Simulation summary

With DFT-r2SCAN, we obtain for Co2SiGe3 (Pn-3m) a bulk modulus B of 142 GPa.
Calculations on Cs4AgAu3 (Pmm2) with DFT-HSE06 yield a calculated band gap including spin-orbit coupling of 0.00 eV.
With DFT-r2SCAN, we obtain for SnGaPd14 (P4/mmm) a N(EF) with SOC of 0.86 per eV per atom.
With r2SCAN+rVV10, we obtain for Tl3Ca2UTe6 (C2/m) an energy above the convex hull of 8 meV per atom, an E_coh per atom of 3.74 eV/atom, a D_calc of 6.79 g/cm³ and a DFT+SOC formation energy of -1.009 eV/atom.
With DFT (LDA), we obtain for Al4As3Sb (R3m) a volume of 23.8 Å³/atom.
Calculations on InZnPd6 (P4/mmm) with DFT-r2SCAN yield an In 5p orbital occupancy per atom of 2.0 and a normalized first moment of the occupied In 5p projected density of states about EF of -3.63 eV.
With DFT-r2SCAN, we obtain for La2CuZnSi2 (P-6m2) a logarithmic volume derivative of the magnetic moment of -2.90 and a bulk modulus of elasticity of 82.0 GPa.
With r2SCAN+U, we obtain for NbNiYO5 (C2/m) a net spin moment of 0.00 μB/atom.
With DFT-r2SCAN, we obtain for RbO2 (rubidium superoxide) (C2/c) an a of 6.945 Å, a b of 4.515 Å, a c-axis lattice parameter of 7.485 Å, a D_calc of 3.449 g/cm³, an average distance from each atom to its closest neighbor of 1.808 Å and an angle β between the conventional lattice vectors a and c of 105.4 °. As measured, RbO2 (I4/mmm) has a density of 3.06 g/cm³.
Calculations on RuCs2O2F4 (C2/m) with r2SCAN shifted to the HSE06 gap yield a refractive index in the long-wavelength limit of 1.80, an optical permittivity ε_opt of 3.25, a real refractive index (589 nm) of 1.86, a zero-frequency electronic birefringence Δn(0) of 0.525, a birefringence (λ = 589 nm) of 0.608 and an Abbe's number of 19.
With DFT-r2SCAN, we obtain for Mg2AlCr3S8 (R-3m) a net spin moment of 0.00 μB/atom.
Calculations on NaK2BP2 (C2/m) with r2SCAN+rVV10 shifted to the HSE06 gap yield a calculated absorption onset relative to the band gap of 0.36 eV, an optical absorption edge at 10 μm⁻¹ (direct transitions only) of 3.07 eV, an optical absorption coefficient for vertical transitions at a wavelength of 589 nm of 0.00 per μm and a photovoltaic efficiency limit of a 0.5 μm film from direct optical transitions of 6.1 %.